Simulation summary

cubic perovskite YAlO3 (space group Pm-3m) was studied in DSH, where its median photon energy hν for optical transitions equals 11.79 eV.
Within SCAN+rVV10, NaTiIrSn (space group F-43m) is found to have a median photon energy hν for optical transitions of 3.065 eV.